{"compound": "Sr2Zn2O2SeTe", "space_group": "P3m1", "method": "PET-OMat-S (machine-learned potential)", "unit cell volume [Å³]": 181.7, "number of formula units Z": 1}
{"compound": "tetragonal FeRh4SiZn2", "space_group": "P4/mmm", "method": "r2SCAN", "unit cell volume [Å³]": 104.1, "number of atoms in the cell": 8}
{"compound": "orthorhombic C2Ge2Si3Sn", "space_group": "Fmm2", "method": "r2SCAN", "unit cell volume (32 atoms) [Å³]": 525.4}
{"compound": "orthorhombic Cd3MgO4", "space_group": "Pmmm", "method": "r2SCAN", "unit cell volume [Å³]": 97.84, "number of formula units Z": 1, "volume per atom [Å³]": 12.23}
{"compound": "hexagonal AuBaMg", "space_group": "P-62m", "method": "PET-OMAD-S (machine-learned potential)", "unit cell volume [Å³]": 254.7, "number of atoms in the cell": 9}
{"compound": "orthorhombic AgCuSe", "space_group": "Cmcm", "method": "MACE-MPA-0+D3(BJ) (machine-learned potential)", "unit cell volume (12 atoms) [Å³]": 231.5, "volume per atom [Å³]": 19.29}
{"compound": "tetragonal Al4CoGd2Ge2", "space_group": "I4/mmm", "method": "r2SCAN", "unit cell volume [Å³]": 333.5, "number of formula units Z": 2}
{"compound": "NbSiC", "space_group": "P4/nmm", "method": "SevenNet-0 (machine-learned potential)", "unit cell volume (6 atoms) [Å³]": 73.53}
{"compound": "cubic perovskite BRh3Sc", "method": "r2SCAN", "unit cell volume [Å³]": 68.84, "number of formula units Z": 1}
{"compound": "monoclinic O5SnZn4", "space_group": "Pm", "method": "r2SCAN+rVV10", "unit cell volume (60 atoms) [Å³]": 747.0}
{"compound": "Sc12Co6Al", "space_group": "Im-3", "method": "r2SCAN", "unit cell volume [Å³]": 719.3, "number of atoms in the cell": 38}
{"compound": "orthorhombic Mg2O4Tc", "space_group": "Imma", "method": "r2SCAN", "unit cell volume [Å³]": 311.4, "number of atoms in the cell": 28}
{"compound": "tetragonal AuPt9Sn2", "space_group": "P4/mmm", "method": "r2SCAN", "unit cell volume [Å³]": 193.6, "number of formula units Z": 1}
{"compound": "ReB4", "space_group": "P63/mmc", "method": "PBE+D3", "unit cell volume (Z = 2) [Å³]": 79.00, "volume per atom [Å³]": 7.900}
{"compound": "orthorhombic Cu2I4Zn", "space_group": "Fmm2", "method": "PBEsol", "remark": "doubtful: it relaxed to a cell whose proportions differ from the given one's by over 8%", "unit cell volume [Å³]": 841.5, "number of atoms in the cell": 28}
{"compound": "rhombohedral S3Sb2Sc2Te3", "space_group": "R-3m", "method": "HSE06+D3(BJ)", "unit cell volume (hexagonal axes) [Å³]": 753.8, "number of formula units Z": 3, "volume per atom [Å³]": 25.13}
{"compound": "Sb2S3", "space_group": "Pnma", "method": "PET-OMAD-S+D3(BJ) (machine-learned potential)", "unit cell volume (20 atoms) [Å³]": 435.2, "volume per atom [Å³]": 21.76}
{"compound": "rhombohedral Ru4Sc3W", "space_group": "R-3m", "method": "r2SCAN", "unit cell volume (hexagonal axes) [Å³]": 380.4, "number of atoms in the cell": 24}
{"compound": "spinel LiO4Ti2", "space_group": "Fd-3m", "method": "PBE", "unit cell volume [Å³]": 602.5, "number of atoms in the cell": 56, "volume per atom [Å³]": 10.76}
{"compound": "trigonal Al9AsO16", "space_group": "P3", "method": "r2SCAN", "unit cell volume (26 atoms) [Å³]": 262.6}
{"compound": "cubic Al3InN4", "space_group": "P-43m", "method": "optB88-vdW", "unit cell volume [Å³]": 95.52, "number of formula units Z": 1}
{"compound": "rhombohedral MgPb2Sn2Te5", "space_group": "R3m", "method": "PBEsol", "unit cell volume (hexagonal axes) [Å³]": 931.1, "number of formula units Z": 3}
{"compound": "SbAl2P3", "space_group": "P3m1", "method": "r2SCAN", "unit cell volume [Å³]": 142.2, "number of atoms in the cell": 6}
{"compound": "MoRuNi", "space_group": "C2/m", "method": "MACE-MPA-0 (machine-learned potential)", "unit cell volume (12 atoms) [Å³]": 161.8}
{"compound": "Cu2GeSe3", "space_group": "P31m", "method": "r2SCAN", "unit cell volume [Å³]": 261.7, "number of atoms in the cell": 12}
{"compound": "trigonal FIrSe", "space_group": "P3m1", "method": "r2SCAN+rVV10", "unit cell volume (3 atoms) [Å³]": 49.54, "volume per atom [Å³]": 16.51}
{"compound": "tetragonal AuCa3Ir2", "space_group": "P4/mmm", "method": "HSE06", "unit cell volume (Z = 1) [Å³]": 125.0}
{"compound": "tetragonal Cu2GaInSe4", "space_group": "I-4", "method": "PET-MAD-S 1.6 (machine-learned potential)", "unit cell volume [Å³]": 400.6, "number of atoms in the cell": 16}
{"compound": "monoclinic Ge2YZn4", "space_group": "C2/m", "method": "r2SCAN", "unit cell volume [Å³]": 1009, "number of formula units Z": 8}
{"compound": "orthorhombic BaBrS", "space_group": "Immm", "method": "optPBE-vdW", "unit cell volume (12 atoms) [Å³]": 428.7}
{"compound": "tetragonal Ca2NaOSb", "space_group": "P4/mmm", "method": "WC", "unit cell volume (Z = 1) [Å³]": 104.7}
{"compound": "orthorhombic NaO3Ru", "space_group": "Pnna", "method": "r2SCAN", "unit cell volume (20 atoms) [Å³]": 235.2}